First-principles data

According to r2SCAN meta-GGA, Co7Pt3 [C2/m] has a calculated bandgap energy of 0.00 eV. At the HSE06 hybrid DFT level, HgCdZnF6 [P-31c] shows a calculated smallest direct gap of 4.06 eV, a calculated energy gap including spin-orbit interaction of 3.90 eV and a calculated minimum direct band gap with spin-orbit coupling of 3.90 eV. At the DFT (PBEsol) level, Mn2Fe5Be6 [R-3m] shows a max. atomic moment of 1.78 Bohr magnetons, a magnetisation μ_0M of 0.00 T, a modulus of the electron spin polarization P(E_F) of 0.00 % and an energy of the lowest non-ferromagnetic order relative to the ferromagnetic state of -6 meV per magnetic atom. At the r²SCAN with HSE06 band edges level, an Y-on-Sr substitution (YSr) in matlockite-type SrClF [P4/nmm] (growth conditions giving the lowest defect formation energy) (remark: further charges may be stable) shows a formation energy in the +1 charge state with the Fermi level at the valence band maximum of -5.16 eV. According to r2SCAN meta-GGA, Pa5CN4 [Immm] has a volume per atom of 15.4 Å3/atom. According to r²SCAN+rVV10, Rb2Mg3S4 [Ibam] has an electron effective mass along a of 0.29 m0, an effective mass of electrons along the crystallographic b axis of 0.32 m0 and an electron effective mass along [001] of 0.33 m0. According to r2SCAN meta-GGA, SrPb2Cl6 [Pnma] has an energy gain on self-trapping of an excess electron of 0.88 eV, an electron polaron level below the CBM of 2.55 eV and an electron self-trapping energy at a metal or metalloid site of 0.88 eV. According to evGW0@PBEsol, Sr4HfPbO8 [P2/m] ([001]–[010] shear strain: +2.25%) has a calculated bandgap energy of 3.34 eV. At the r2SCAN meta-GGA level, a random alloy of Lu0.2In1.8Si2O7 [C2/m] shows a volume per atom of 12.0 Å3/atom. At the r2SCAN meta-GGA level, Ta2Ni3S8 [Pbam] (absolute temperature 300 K) shows a cutoff frequency for 50% of the phonon heat transport of 57 cm⁻¹ and a cutoff frequency for 90% of the phonon heat transport of 143 cm⁻¹. According to r2SCAN meta-GGA, Ce4Pa3UN8 [R-3m] has a Ce 5d contribution to N(E_F) in states per eV per Ce atom of 0.36, a Ce 4f contribution to N(E_F) in states per eV per Ce atom of 0.89, a Pa 6d contribution to N(E_F) in states per eV per Pa atom of 0.27, a Pa 5f contribution to N(E_F) in states per eV per Pa atom of 0.67, a U 6d contribution to N(E_F) in states per eV per U atom of 0.24 and a U 5f contribution to N(E_F) in states per eV per U atom of 1.57. According to r²SCAN+rVV10, Sr3ZnGa [Cmcm] has a Sr 4d contribution to N(E_F) in states per eV per Sr atom of 0.54, a Zn 3d contribution to N(E_F) in states per eV per Zn atom of 0.007, a Ga 4s contribution to N(E_F) in states per eV per Ga atom of 0.021 and a Ga 4p contribution to N(E_F) in states per eV per Ga atom of 0.93.